First-principles data

When Ca2Rh2B (C2/c) is calculated with DFT-r2SCAN, the colour CIELAB (L*) is 77, the colour CIELAB (a*) is -1, the colour CIELAB (b*) is 8 and the colour CIELAB (C*) is 8.

We ran r²SCAN+U on MgNi2O4 (I41/a, no. 88) and found that its nearest neighbours (Ni–O) is 1.88 Å and its nearest neighbours (Mg–O) is 1.96 Å.

When Pt5Ga3 (Pbam) is calculated with DFT-r2SCAN, the formation energy is -0.6 eV/atom.

When VCo6Ga (P4/mmm, no. 123) is calculated with DFT-r2SCAN, the log moment slope with log volume is 1.72 and the hydrostatic bulk modulus is 142 GPa.

When HoSeF (Pnma, no. 62) is calculated with rev-vdW-DF2 (remark: 4f moments left out), the magnetic moment is 0.0 μB/atom.

We ran r²SCAN+rVV10 on I-42d MgGeAs2(100) on I-42d CdSnP2(100), fit 2 (remark: not checked against measurements) and found that its valence offset (film less substrate) is -0.01 eV and its conduction offset (film less substrate) is 0.38 eV.

When BaTiO3 (100) [P4mm] on CoAl2O4 (100) [Fd-3m] is calculated with r²SCAN+rVV10 with HSE06 band edges, the valence offset (film less substrate) is 0.716 eV and the conduction offset (film less substrate) is -1.09 eV.

We ran DFT-r2SCAN on ZnCrO4 (Cmcm, no. 63) and found that its electron density of states mass is 2.7 m_e, its effective density of conduction states at 300 K is 1.1e+20 per cm³, its distance to the next conduction band is 0.18 eV, its hole mass is 1.6 m_e, its hole density of states mass is 1.5 m_e and its effective density of valence states at 300 K is 4.6e+19 per cm³.

When Mn7GaN2 (P4/mmm, no. 123) is calculated with r²SCAN+DMFT at 600 K with a fixed double counting, the magnetic ions' share of the states at the poorer edge of the gap by DMFT, taken as 0 if there is no gap or a wide band sets it is 0.00 % and the mean lasting moment of the Mn atoms by DMFT is 2.89 μB.

When GaGeTe (P-3m1, no. 164) is calculated with HSE06+D3, the volume is 28 Å³/atom.

We ran DFT-r2SCAN on a (11-24)-oriented BaAgBi surface (P63/mmc, no. 194) and found that its surface energy is 0.6 J/m2.

When W5Al2C3 (R-3m) (at 10 GPa) is calculated with DFT-r2SCAN, the volume is 12 Å³/atom.